Simulation summary

According to DFT (LDA), hexagonal magnesium diboride has a unit cell volume (3 atoms) of 27.70 Å³ and a volume per atom of 9.234 Å³.
At the rev-vdW-DF2 level, K2NiF4-type dipotassium tetrafluorozincate shows a unit cell volume of 217.8 Å³, a number of formula units Z of 2 and a volume per atom of 15.56 Å³.
According to DFT (LDA), Li2CdSnS4 (space group I-42m, No. 121) has a unit cell volume of 342.4 Å³ and a number of atoms in the cell of 16.
According to DFT (r2SCAN), Hf6Pb4B3 (space group P-3m1, No. 164) has a unit cell volume (Z = 1) of 263.0 Å³.
At the DFT (r2SCAN) level, TaVO5 (space group Pmm2, No. 25) shows a unit cell volume of 181.5 Å³ and a number of formula units Z of 2.
According to r²SCAN+rVV10, Hf2O3Se (space group P21, No. 4) has a unit cell volume of 174.4 Å³, a number of formula units Z of 2 and a volume per atom of 14.53 Å³.
At the DFT (r2SCAN) level, Mg2Sc3AlS8 (space group R-3m, No. 166) shows a unit cell volume (hexagonal axes, Z = 3) of 881.2 Å³ and a volume per atom of 20.98 Å³.
At the PET-MAD-S 1.6 (machine-learned potential) level, Ta5Rh (space group Cmmm, No. 65) shows a unit cell volume of 205.6 Å³ and a number of formula units Z of 2.
At the r²SCAN+rVV10 level, VPtS4 (space group P-3m1, No. 164) shows a unit cell volume of 110.8 Å³, a number of formula units Z of 1 and a volume per atom of 18.46 Å³.
According to HSEsol, Ag16In8Al8TeSe31 (space group P1) has a unit cell volume of 1644 Å³ and a number of formula units Z of 1.
At the DFT (r2SCAN) level, KInO2 (space group R-3m, No. 166) shows a unit cell volume (hexagonal axes) of 173.6 Å³, a number of formula units Z of 3 and a volume per atom of 14.47 Å³.
At the DFT (r2SCAN) level, Nb2N3 (space group Fddd) shows a unit cell volume (Z = 16) of 971.2 Å³ and a volume per atom of 12.14 Å³.
According to DFT (r2SCAN), CaMg2Ga2 (space group I4/mmm, No. 139) has a unit cell volume (Z = 2) of 225.1 Å³.
According to r²SCANh, Na2Ti2Sb2O (space group I4/mmm) has a unit cell volume (Z = 2) of 286.4 Å³.
At the DFT (PBE) level, TeO3 (space group Pnna) shows a unit cell volume of 219.2 Å³ and a number of formula units Z of 4.
According to DFT (PBEsol), SrTaNO2 (space group Ima2) has a unit cell volume (Z = 4) of 259.0 Å³ and a volume per atom of 12.95 Å³.